First-principles data

formula; symmetry; theory; lowest zone-centre optic mode frequency (negative when imaginary) [cm-1]; average linear thermal expansion coefficient at 300 K [×10⁻⁶ K⁻¹]; heat-capacity-weighted average of the mode Grüneisen parameters at 300 K; heat capacity Cp at 300 K [J/(mol K)]; entropy S at T = 298.15 K [J/(mol K)]
lanthanum aluminum germanide (LaAlGe); I4_1md, no. 109; PET-OMAD-S (machine-learned potential); 57.69; 16.53; 2.124; 72.45; 108.15